DFT results

SbSI (C2/m) was studied in G₀W₀@r²SCAN (with r²SCAN's spin-orbit coupling added), where its computed least direct gap by G0W0 with spin-orbit coupling equals 2.09 eV and its computed excess of the least direct gap over the band gap by G0W0 with spin-orbit coupling equals 0.11 eV.